According to r2SCAN meta-GGA, GeLi₃ [Fm3̄m] has a conventional cell volume (Z = 4) of 238.7 Å³ and a volume per atom of 14.92 Å³. At the r2SCAN+rVV10 level, PtSbTl [F4̄3m] shows a unit-cell volume of 281.9 Å³ and a number of atoms in the cell of 12. According to MACE-MPA-0 (machine-learned potential), AgAlCo₆Cu₆ [Pm] has a conventional cell volume (14 atoms) of 170.0 Å³ and a volume per atom of 12.14 Å³. According to PET-OMat-S (machine-learned potential), RhCu [Cmmm] has a volume of the unit cell of 53.49 Å³ and a number of formula units Z of 2. At the optPBE-vdW level, AlSbSnTe₄ [R3m] shows a cell volume V (hexagonal axes) of 671.0 Å³ and a number of atoms in the cell of 21. According to r2SCAN meta-GGA, ordered Ga₀.₅In₀.₅Sb [C222] has a conventional cell volume (8 atoms) of 204.5 Å³. At the DFT (PBE) level, δ-Ga₃Ni₅ shows a unit cell volume (16 atoms) of 191.7 Å³. At the r2SCAN meta-GGA level, AsCoCu [F4̄3m] shows a conventional cell volume (Z = 4) of 165.0 Å³ and a volume per atom of 13.75 Å³. At the PET-OMAD-S (machine-learned potential) level, PtW₃ [Pm3̄n] shows a unit cell volume (8 atoms) of 124.0 Å³ and a volume per atom of 15.50 Å³. According to r2SCAN meta-GGA, Tm3PbB [Pm-3m] has a cell volume V (5 atoms) of 123.7 Å³. At the optB88-vdW level, Heusler NbNi₂Sn shows a unit cell volume (16 atoms) of 237.6 Å³ and a volume per atom of 14.85 Å³. At the HSE06 hybrid DFT level, ScRh3 [Pm-3m] shows a unit-cell volume of 58.59 Å³ and a number of atoms in the cell of 4.